HSE06 gives WSi₅C₆ (No. 156) a conventional cell volume (Z = 1) of 128.3 Å³ and a volume per atom of 10.69 Å³.

r2SCAN gives Nb₈Fe₇CoSb₈ (No. 216) a volume of the unit cell (96 atoms) of 1665 Å³ and a volume per atom of 17.34 Å³.